{"formula": "P63/mmc barium nickelate (10-10)/P63mc aluminum nitride (11-20) interface", "xc": "r²SCAN+rVV10", "work of separation [J/m²]": 0.932, "shortest distance across [Å]": 1.97, "interface dipole [eV]": -2.66}
{"formula": "PtP2O6", "sg": "#53", "case": "S incorporated on the O sublattice, Wyckoff position 8i (0.11, 0.26, 0.83)", "xc": "r²SCAN with HSE06 band edges", "unpaired electrons (charge +1)": 1, "unpaired electrons (charge 0)": 0.00}
{"formula": "Co2ZrAl", "sg": "Fm-3m", "case": "(100) surface, ending in half a plane of Co over ZrAl", "xc": "r²SCAN", "work function [eV]": 4.1}
{"formula": "Ti6AgIn5", "sg": "#65", "xc": "r²SCAN", "Neel temperature [K]": 294, "magnon bandwidth [meV]": 444, "fastest magnon speed [km/s]": 32}
{"formula": "CaMg5Se6", "sg": "#12", "xc": "r²SCAN", "electron density of states mass [m_e]": 0.61, "effective density of conduction states at 300 K [per cm³]": 1.2e+19, "distance to the next conduction band [eV]": 0.81, "hole mass [m_e]": 0.94, "hole density of states mass [m_e]": 1.8, "effective density of valence states at 300 K [per cm³]": 6e+19}
{"formula": "Fm-3m Ir(100) on P6/mmm TiB2(10-12)", "xc": "r²SCAN+rVV10", "work of separation [J/m²]": 5.68, "shortest distance across [Å]": 2.13, "contact potential [eV]": 2.29}
{"formula": "In3SbTe2", "sg": "#71", "case": "under 1.5 GPa", "xc": "PET-OMat-S (machine-learned potential)", "remark": "without LO-TO splitting", "highest zone-center phonon [cm-1]": 117}
{"formula": "GeS2", "sg": "#122", "xc": "r²SCAN", "mean Bader charge (Ge) [e]": 1.42, "mean Bader charge (S) [e]": -0.71}
{"formula": "AuTeO4", "sg": "Cmmm", "xc": "r²SCAN+rVV10", "daylight through a 10 nm film [%]": 69, "width of hyperbolic range [eV]": 0.22, "mean interband ε2 from 800 to 2500 nm": 1.2}
{"formula": "LaEuH5", "sg": "I41md", "xc": "r²SCAN", "nearest neighbours (La–H) [Å]": 2.41, "nearest neighbours (Eu–H) [Å]": 2.42, "nearest neighbours (H–H) [Å]": 2.48}
{"formula": "Sr2RuN3", "sg": "#15", "xc": "r²SCAN", "mean Bader basin volume (Sr) [Å³]": 17.2, "mean Bader basin volume (Ru) [Å³]": 14.0, "mean Bader basin volume (N) [Å³]": 15.8}
{"formula": "Au2Bi", "sg": "#227", "case": "neutral Bi vacancy defect, μ_Bi at the Bi-rich limit", "xc": "r²SCAN+rVV10", "formation energy [eV]": 0.9}
{"formula": "hübnerite (MnWO4)", "xc": "r²SCAN+U", "mean linear thermal expansion at 300 K [ppm/K]": 7.7, "mean linear thermal expansion from 300 to 1000 K [ppm/K]": 8.8, "fully quasi harmonic thermal expansion at 300 K [ppm/K]": 8.1, "mean Gruneisen parameter at 300 K": 1.17, "thermal pressure at 300 K [MPa/K]": 3.1, "zero point swelling [% of volume]": 0.60, "experiment": "linear thermal expansion coefficient 7.7 10⁻⁶/K"}
{"formula": "LaNiAl4", "sg": "#51", "xc": "r²SCAN", "quadrupole coupling size (Ni) [MHz]": 7.32, "highest NQR line (Ni) [MHz]": 3.67}
{"formula": "Ta2P", "sg": "#62", "xc": "HSE06", "remark": "doubtful: it includes the strain energy of another functional's geometry", "formation energy [eV/atom]": -0.8}
{"formula": "spinel Si3N4", "case": "sheared by +3.6% between the [001] and [110] axes", "xc": "optB88-vdW", "computed band gap [eV]": 3.1, "experiment": "unstrained Si3N4 (c (cubic), Fd-3m): band gap 4.8 eV"}